Calculated properties

Within r²SCAN, antiperovskite manganese copper nitride (Pm-3m, No. 221) is found to have a stabilisation energy of non-collinear magnetic order with respect to the lowest-energy collinear order of 44.8 meV per magnetic atom, an energy gain of noncollinear order at fixed geometry of 43.0 meV per magnetic atom, a noncoplanar stabilization energy relative to the most stable coplanar or collinear spin configuration of 13.5 meV per magnetic atom, an energy gain ΔE of the lowest spin order identified, collinear or noncollinear, vs. the candidate's own order of 44.8 meV per magnetic atom, an angle between moments on the nearest non-collinearly aligned neighbours of 85 degrees and a net magnetisation per magnetic atom with non-collinear spins allowed of 2.10 μ_B.